Simulation summary

diindium triselenide (In$_{2}$Se$_{3}$) in R3m / HSE06+D3 / unit cell volume (hexagonal axes, 15 atoms) 391.5 Å³
ScNiBi$_{2}$O$_{6}$ in Pc / r2SCAN+U / unit cell volume 249.0 Å³ / number of atoms in the cell 20
wurtzite ZnS in P63mc / r2SCAN / unit cell volume (Z = 2) 77.86 Å³ / volume per atom 19.47 Å³
CaRaH$_{3}$ in Pm$\bar{3}$m / r2SCAN / unit cell volume (Z = 1) 92.30 Å³ / volume per atom 18.46 Å³
In$_{7}$Ni$_{3}$ in Im$\bar{3}$m / r2SCAN / unit cell volume (40 atoms) 775.6 Å³
ordered InAs$_{0.5}$P$_{0.5}$ in P3m1 / MACE-MPA-0 (machine-learned potential) / unit cell volume 112.3 Å³ / number of atoms in the cell 4
TaWMo₃P₅ in P3m1, No. 156 / PBEsol / unit cell volume 144.3 Å³ / number of formula units Z 1
TlLi$_{2}$PS$_{4}$ in I$\bar{4}$2m / r2SCAN / unit cell volume 348.2 Å³ / number of atoms in the cell 16
NiBi2 in C2/m / PBE / unit cell volume 291.6 Å³ / number of formula units Z 4
Sn$_{2}$FeNb in I4mm / r2SCAN / unit cell volume 158.0 Å³ / number of formula units Z 2 / volume per atom 19.75 Å³
clinopyroxene calcium magnesium metasilicate / HSE06 / unit cell volume (40 atoms) 443.2 Å³
Zn$_{2}$Rh in Pnma / r2SCAN / unit cell volume (Z = 4) 162.1 Å³
AgInCl₄ in C2/m, No. 12 / PBE+D3(BJ) / unit cell volume 301.6 Å³ / number of atoms in the cell 12 / volume per atom 25.13 Å³
In$_{5}$Cu$_{2}$ in I4/mmm / PET-OMat-S (machine-learned potential) / unit cell volume 304.9 Å³ / number of formula units Z 2 / volume per atom 21.78 Å³
CaNi2O3(O2) in Pmmn / r2SCAN / unit cell volume (16 atoms) 204.0 Å³ / volume per atom 12.75 Å³
Zr$_{3}$C$_{2}$N in P$\bar{3}$m1 / PBEsol / unit cell volume (Z = 1) 74.67 Å³ / volume per atom 12.45 Å³